## Ni8Pt2Si in C2/m
r²SCAN results
46 component of the elastic stiffness tensor in Voigt notation: 1.4 GPa